Calculated properties

With r2SCAN, we obtain for Th$_2$Ta$_2$O$_9$ (space group C222$_1$) an E$_{hull}$ of 26 meV/atom, a cohesive energy (E$_{coh}$) of 7.69 eV per atom, a density of 9.60 g cm⁻³ and a formation energy with SOC of -3.585 eV per atom.
With r2SCAN, we obtain for Gd$_5$AgS$_8$ (space group I$\bar{4}$) an E$_{hull}$ of 27 meV/atom, a cohesive energy (E$_{coh}$) of 5.42 eV per atom and a density of 6.43 g cm⁻³.
With r2SCAN, we obtain for Rb$_2$Be$_2$Si$_6$O$_{15}$ (space group Cmc2$_1$) an E$_{hull}$ of 3 meV/atom, a cohesive energy (E$_{coh}$) of 6.13 eV per atom and a density of 2.94 g cm⁻³.
Calculations on C$_7$H$_5$N$_3$S$_2$ (space group P2$_1$/c) with r2SCAN+rVV10 yield an E$_{hull}$ of 249 meV/atom, a cohesive energy (E$_{coh}$) of 4.99 eV per atom and a density of 1.64 g cm⁻³.
Calculations on Na$_2$Cd(SO$_4$)$_2$·2H$_2$O (space group P2$_1$/c) with r2SCAN yield an E$_{hull}$ of 0.0 meV/atom, a cohesive energy (E$_{coh}$) of 4.02 eV per atom and a density of 3.16 g cm⁻³.
Calculations on C$_7$H$_7$Cl$_2$NO$_2$S (space group P$\bar{1}$) with r2SCAN+rVV10 yield an E$_{hull}$ of 289 meV/atom, a cohesive energy (E$_{coh}$) of 4.59 eV per atom and a density of 1.80 g cm⁻³.
Calculations on NaLi2YCl6 (space group R3) with r2SCAN yield an E$_{hull}$ of 5 meV/atom, a cohesive energy (E$_{coh}$) of 3.91 eV per atom and a density of 2.44 g cm⁻³.
Calculations on orthorhombic Y$_2$TiO$_5$ with r2SCAN yield an E$_{hull}$ of 0.0 meV/atom, a cohesive energy (E$_{coh}$) of 7.13 eV per atom and a density of 4.74 g cm⁻³.
With r2SCAN+rVV10, we obtain for K$_2$TbYSe$_4$ (space group P2/m) (remark: 4f levels left out) an E$_{hull}$ of 0.0 meV/atom and a density of 4.66 g cm⁻³.
Calculations on NaLi$_8$NSe$_3$ (space group Pm$\bar{3}$m) with r2SCAN yield an E$_{hull}$ of 16 meV/atom, a cohesive energy (E$_{coh}$) of 3.10 eV per atom and a density of 2.81 g cm⁻³.
With r2SCAN+rVV10, we obtain for CeBr3Cl (space group C2/m) an E$_{hull}$ of 39 meV/atom, a cohesive energy (E$_{coh}$) of 3.89 eV per atom and a density of 4.23 g cm⁻³.
Calculations on TmMoO4F (space group C2/m) with r2SCAN (remark: 4f levels left out) yield an E$_{hull}$ of 28 meV/atom and a density of 5.28 g cm⁻³.
With r2SCAN, we obtain for Sr11Os4O24 (space group C2/c) an E$_{hull}$ of 0.0 meV/atom, a cohesive energy (E$_{coh}$) of 5.49 eV per atom, a density of 6.39 g cm⁻³ and a formation energy with SOC of -2.404 eV per atom.
Calculations on BaMnPuSe$_4$ (space group P2$_1$/m) with r2SCAN+rVV10 yield an E$_{hull}$ of 58 meV/atom, a cohesive energy (E$_{coh}$) of 4.50 eV per atom, a density of 6.62 g cm⁻³ and a formation energy with SOC of -1.604 eV per atom.
With r2SCAN+rVV10, we obtain for Pb$_2$CuO$_2$BrCl (space group Cm) an E$_{hull}$ of 27 meV/atom, a cohesive energy (E$_{coh}$) of 3.84 eV per atom, a density of 7.39 g cm⁻³ and a formation energy with SOC of -1.070 eV per atom.
With r2SCAN, we obtain for Li$_3$TmAs$_2$ (space group P$\bar{3}$m1) (remark: 4f levels left out) an E$_{hull}$ of 1 meV/atom and a density of 5.54 g cm⁻³.
Calculations on Na2Co3O6 (space group C2/m) with r2SCAN+U yield an E$_{hull}$ of 0.0 meV/atom and a density of 4.77 g cm⁻³.
Calculations on C$_4$H$_{12}$N$_6$O$_3$ (space group P$\bar{1}$) with r2SCAN+rVV10 yield an E$_{hull}$ of 258 meV/atom, a cohesive energy (E$_{coh}$) of 4.14 eV per atom and a density of 1.50 g cm⁻³.
With r2SCAN, we obtain for Ag$_5$(AsO$_4$)Se (space group P4/nmm) an E$_{hull}$ of 0.0 meV/atom, a cohesive energy (E$_{coh}$) of 3.45 eV per atom and a density of 7.00 g cm⁻³.
Calculations on CaPbCr2O8 (space group P-3m1) with r2SCAN yield an E$_{hull}$ of 55 meV/atom, a cohesive energy (E$_{coh}$) of 4.98 eV per atom, a density of 4.04 g cm⁻³ and a formation energy with SOC of -2.061 eV per atom.
Calculations on Ca5Ge2N6 (space group C2/m) with r2SCAN yield an E$_{hull}$ of 0.0 meV/atom, a cohesive energy (E$_{coh}$) of 4.54 eV per atom and a density of 3.68 g cm⁻³.
With r2SCAN+U, we obtain for BaRhPuO$_6$ (space group P$\bar{3}$1c) an E$_{hull}$ of 127 meV/atom and a density of 6.73 g cm⁻³.
Calculations on La$_3$(SeO$_3$)$_4$F (space group P6$_3$mc) with r2SCAN yield an E$_{hull}$ of 0.0 meV/atom, a cohesive energy (E$_{coh}$) of 5.06 eV per atom and a density of 4.28 g cm⁻³.
With r2SCAN+rVV10, we obtain for C12H10ClN3O4 (space group P-1) an E$_{hull}$ of 347 meV/atom, a cohesive energy (E$_{coh}$) of 4.98 eV per atom and a density of 1.68 g cm⁻³.